DFT results

Within HSE06, Li2SrGeS4 [I-42m, No. 121] is found to have a ΔH_f of -1.36 eV/atom.

CaVSiO5 [C2/c, No. 15] was studied in r²SCAN+U, where its E above hull equals 0.0 meV per atom and its density equals 3.68 g/cm³.